Computed values

At the r2SCAN meta-GGA level, ZrTa3C4 (space group C2/m) (+1% biaxial strain in the (001) plane) shows a longest distance from C to its first shell of neighbours of 2.316 Å and a strain normal to the (001) plane of -0.485 %.